First-principles data

When LiHg2AlSe4 in I-4 is calculated with r2SCAN, the volume of the unit cell is 415.5 Å³ and the number of atoms in the cell is 16.
When Ni<sub>3</sub>Pt<sub>5</sub>Fe<sub>2</sub> in #12 is calculated with MACE-MPA-0 (machine-learned potential), the volume of the unit cell is 274.5 Å³ and the number of atoms in the cell is 20.
When RhFe<sub>2</sub>Cl<sub>8</sub> in #8 is calculated with r²SCAN+U+rVV10, the volume of the unit cell (22 atoms) is 544.5 Å³ and the volume per atom is 24.75 Å³.
We ran MACE-MPA-0 (machine-learned potential) on MnNb in #166 and found that its volume of the unit cell (hexagonal axes) is 91.25 Å³ and its number of atoms in the cell is 6.
When InTe in #187 is calculated with PBE+D3(BJ), the volume of the unit cell (8 atoms) is 278.2 Å³.
When SnCuF<sub>6</sub> in #2 is calculated with r²SCAN+rVV10, the volume of the unit cell (8 atoms) is 100.3 Å³ and the volume per atom is 12.54 Å³.
When Ni20AlB14 in Fm-3m is calculated with r2SCAN, the volume of the unit cell is 1184 Å³ and the number of atoms in the cell is 140.
When Pb<sub>2</sub>GeTe<sub>2</sub>F<sub>2</sub> in #115 is calculated with LC-ωPBE, the volume of the unit cell (7 atoms) is 178.3 Å³ and the volume per atom is 25.48 Å³.
When C in Fd-3m is calculated with LCBOP (force field), the volume of the unit cell is 45.32 Å³ and the number of atoms in the cell is 8.
We ran MACE-MPA-0 (machine-learned potential) on IrLa<sub>2</sub>Ba in #160 and found that its volume of the unit cell (hexagonal axes) is 489.7 Å³ and its number of formula units Z is 3.
When Zn<sub>2</sub>Hg<sub>2</sub>CdTe<sub>5</sub> in #5 is calculated with PBEsol, the volume of the unit cell is 631.3 Å³ and the number of formula units Z is 2.
When GaIn<sub>2</sub>F<sub>6</sub> in #12 is calculated with PET-MAD-S 1.6 (machine-learned potential), the volume of the unit cell (Z = 2) is 258.6 Å³.
We ran r2SCAN on PbB<sub>4</sub>O<sub>7</sub> in #31 and found that its volume of the unit cell (Z = 2) is 205.7 Å³.
When Ga<sub>3</sub>InTeSeS<sub>2</sub> in #8 is calculated with rVV10, the volume of the unit cell is 435.8 Å³, the number of atoms in the cell is 16 and the volume per atom is 27.24 Å³.
We ran HSE06 on Al<sub>4</sub>InP<sub>3</sub>As<sub>2</sub> in #119 and found that its volume of the unit cell is 448.1 Å³ and its number of formula units Z is 2.
We ran LDA on Ta<sub>2</sub>SrO<sub>6</sub> in #12 and found that its volume of the unit cell is 252.2 Å³, its number of formula units Z is 2 and its volume per atom is 14.01 Å³.
We ran r²SCAN+U on CoCsF<sub>4</sub> in #51 and found that its volume of the unit cell (12 atoms) is 194.9 Å³.
When PdNa<sub>2</sub>H<sub>4</sub> in #139 is calculated with r2SCAN, the volume of the unit cell (14 atoms) is 181.0 Å³.
We ran r2SCAN on Cu<sub>2</sub>LuSi<sub>2</sub> in #139 and found that its volume of the unit cell (10 atoms) is 150.1 Å³ and its volume per atom is 15.01 Å³.
We ran MACE-MPA-0 (a learned potential that was trained on PBE), at its own relaxed structure and not DFT's on CsCl-type GaNi and found that its volume of the unit cell is 24.84 Å³, its number of atoms in the cell is 2 and its volume per atom is 12.42 Å³.
When β-Cu<sub>2</sub>BaS<sub>2</sub> is calculated with r2SCAN, the volume of the unit cell (Z = 2) is 191.1 Å³.
When GaCe in #63 is calculated with PBEsol, the volume of the unit cell (8 atoms) is 192.8 Å³.
We ran r2SCAN on LiSr3RuO6 in R-3c and found that its volume of the unit cell (hexagonal axes, Z = 6) is 893.0 Å³.
When NiPt<sub>2</sub> in #12 is calculated with EAM (force field), the volume of the unit cell is 161.8 Å³ and the number of formula units Z is 4.
We ran r²SCAN+SOC on Mg2LaCuP3 in P63/mmc and found that its volume of the unit cell (14 atoms) is 310.9 Å³.
We ran PET-MAD-S 1.6 (machine-learned potential) on Pb<sub>8</sub>Te in #139 and found that its volume of the unit cell (18 atoms) is 564.0 Å³.
When Ga<sub>2</sub>TeSe in #186 is calculated with MACE-MPA-0+D3(BJ) (machine-learned potential), the volume of the unit cell is 216.8 Å³ and the number of formula units Z is 2.
We ran r2SCAN on V<sub>2</sub>BiYO<sub>8</sub> in #119 and found that its volume of the unit cell (Z = 2) is 331.4 Å³.
We ran PBEsol on RuGe2 in Pnnm and found that its volume of the unit cell (Z = 2) is 98.07 Å³ and its volume per atom is 16.35 Å³.
We ran PET-MAD-S 1.6+D3(BJ) (machine-learned potential) on Sb<sub>6</sub>S<sub>4</sub>Te<sub>5</sub> in #12 and found that its volume of the unit cell (Z = 2) is 869.4 Å³.
We ran r2SCAN on cubic perovskite BiAlO<sub>3</sub> and found that its volume of the unit cell (5 atoms) is 53.04 Å³ and its volume per atom is 10.61 Å³.
We ran r2SCAN on Zn<sub>2</sub>V<sub>3</sub>TiC<sub>2</sub> in #156 and found that its volume of the unit cell is 97.92 Å³, its number of atoms in the cell is 8 and its volume per atom is 12.24 Å³.